Calculated properties

crystal, space group, case, method, remark, result
C₂₀H₁₅NO₃, No. 2, -, r2SCAN+rVV10, -, hole mass (at 20° from [1−10]) 4.9 m_e; hole mass (at 4° from [110]) 7.2 m_e
LiHoGe, No. 189, -, r²SCAN, without LO-TO splitting, highest zone-center phonon frequency 399 cm⁻¹
Na₂PbBiBr₈, No. 10, -, r2SCAN+rVV10, -, formation energy -1.06 eV per atom
Cs₃Pb₂CdBr₉, No. 164, -, r2SCAN+rVV10, -, formation energy -1.47 eV per atom
gamma′-Ni₃Al, No. 221, "ε = +2% along [001], all other strain components zero", HSE, -, lowest optical phonon at the zone centre (negative if imaginary) 205.4 cm⁻¹
"I-42m Cu₂HgSiTe₄(103)/Fd-3m Si(100), lattice match 2", -, -, r2SCAN+rVV10 with HSE06 band edges, -, valence offset (film less substrate) -0.226 eV; conduction offset (film less substrate) -0.648 eV
Mg2InNbN4, Pmn21, -, r2SCAN shifted to the HSE06 gap, -, refractive index at long wavelengths 2.32; electronic permittivity 5.36; refractive index at 589 nm 2.41; birefringence at long wavelengths 0.079; birefringence at 589 nm 0.098; Abbe number 20
La₃ZnAlS₇, No. 173, In substituting for Zn, r2SCAN with HSE06 band edges, further charges may be stable, transition level above valence band (+1/0) 2.23 eV; transition level below conduction band (+1/0) 1.08 eV; transition level above valence band (0/-1) 2.32 eV; transition level below conduction band (0/-1) 0.99 eV
GdScO3, P63/mmc, "(11-20) surface, ending in GdScO3 over GdScO3, from the bulk band edges", HSE, -, surface electron affinity 1.00 eV
C₁₆H₁₀BrNO₂, No. 2, -, r2SCAN+rVV10, -, elastic constant (C24) 0.4 GPa; elastic constant (C25) 0.1 GPa; elastic constant (C26) 1.2 GPa; elastic constant (C34) -0.2 GPa; elastic constant (C35) 2.9 GPa; elastic constant (C36) -2.3 GPa
Ag2PdCr2S6, C2/m, -, r2SCAN and HSE06, -, electronic permittivity 8.20; ionic permittivity 1.56; refractive index 2.86; birefringence 0.511; reflectance below the gap 0.233; electronic polarisability 37.9 Å³ per formula unit
DyCu₂Ga₂, No. 139, -, r²SCAN, -, calculated band gap 0.00 eV
CaCuAgSi₂, No. 119, -, r²SCAN, -, quadrupole coupling size (Cu) 2.56 MHz; highest NQR line (Cu) 1.28 MHz; field gradient Vzz (Ag) -1.20 ×10²¹ V/m²; field gradient's asymmetry (Ag) 0.00; field gradient Vzz (Si) 0.25 ×10²¹ V/m²; field gradient's asymmetry (Si) 0.59
Ia-3 Y₂O₃(110)/P2₁/m HfS₃(001) interface, -, -, r2SCAN+rVV10, -, work of separation 0.494 J/m²; shortest distance across 2.99 Å; interface dipole -0.133 eV
SrCaBi₂, No. 123, -, r2SCAN+rVV10, -, unscreened plasma energy of free electrons 6.11 eV; least unscreened plasma energy over polarisations 2.02 eV; lowest plasmon 10.84 eV; plasmonic quality −ε1/ε2 at 633 nm 0.16; sunlight absorbed by an opaque piece 37 %; daylight through a 10 nm film 61 %
cubic Y₂O₃, No. 206, Y-site vacancy complexed with Ca substituting for Y, PBE0, Ca_Y–v_Y(+2) can rearrange into a lower defect; the host may rearrange around Ca_Y–v_Y(+2); the host may rearrange around v_Y(+2); a lower state of v_Y(+2) may be missing, binding energy (positive if they attract) (Ca_Y(0) + v_Y(+2) → Ca_Y–v_Y(+2)) 0.46 eV
KMgCrTe₃, No. 11, -, r2SCAN+rVV10, -, net magnetic moment 0.50 μB per atom
BaInAlO₄, No. 107, -, vdW-DF-cx, -, hole mass (harmonic mean over directions) 1.642 m_e
SrVO₃, No. 2, -, r2SCAN+U, -, "electrons per atom (filled shells, V 3d) 3.0; band centre from the valence band top (filled shells, V 3d) -3.75 eV; electrons per atom (filled shells, O 2p) 5.0; band centre from the valence band top (filled shells, O 2p) -3.87 eV"
DyNiIn2, Cmcm, -, WC, -, calculated band gap 0.00 eV
KGdSe₂, No. 166, -, r2SCAN+rVV10, -, nearest neighbours (Gd–Se) 2.90 Å; nearest neighbours (K–Se) 3.28 Å
KSb₄O₆I, No. 191, -, HSE, -, calculated least direct gap 3.70 eV; calculated band gap with spin-orbit coupling 3.21 eV; calculated least direct gap with spin-orbit coupling 3.57 eV
ScIn₂GaN₄, No. 12, +1.5% isotropic strain within the (010) plane, r²SCAN, -, lowest optical phonon at the zone centre (negative if imaginary) -43.31 cm⁻¹; mean electronic relative permittivity 8.836; long-wavelength refractive index (mean over directions) 2.973
Ta₆Cu₈Be₁₅, No. 225, -, r²SCAN, -, density 9.22 g/cm³